Q: What does r2SCAN give for orthorhombic Ca2Co2GeN in Immm?
A: The logarithmic derivative of the magnetic moment with respect to volume is 2.55 and the bulk modulus B is 77.1 GPa.

Q: What does r2SCAN give for cubic ZrTiCoIr in F-43m?
A: The logarithmic derivative of the magnetic moment with respect to volume is 0.94 and the bulk modulus B is 181 GPa.

Task: estimate the r2SCAN result for orthorhombic Sc3MnB7 in Cmcm.
Answer: logarithmic derivative of the magnetic moment with respect to volume 2.72 and bulk modulus B 195 GPa

Task: estimate the r2SCAN result for monoclinic Sr2Ca3Si4 in P21/c.
Answer: logarithmic derivative of the magnetic moment with respect to volume -2.18 and bulk modulus B 42.0 GPa